Calculated properties

r2SCAN+rVV10 predicts that Mg2Cd2TeSe3 (C2) has a ρ_calc of 4.61 g/cm3, a formation energy ΔEcp relative to the most competing phases of 47 meV/atom and a cohesive energy of 3.10 eV per atom.